Computed values

PBE predicts that paratellurite (tellurium dioxide) has a calculated bandgap of 2.82 eV. Experimentally, TeO2 (P41212) has an optical gap of 3.75 eV (α).
r²SCAN predicts that BaHg2P2 (I41/amd) has a crystallographic density Dx of 6.51 g/cm^3, a formation energy with respect to competing phases of 28 meV atom⁻¹ and an E_coh per atom of 2.52 eV atom⁻¹.